We ran r²SCAN on FeRuPtGe (Pmn21) and found that its volume of the unit cell is 111.3 Å³ and its number of formula units Z is 2. We ran LDA on SnTe2 (P42/nmc) (remark: doubtful: it relaxed to a cell whose proportions differ from the given one's by over 8%) and found that its unit cell volume is 202.9 Å³ and its number of formula units Z is 2.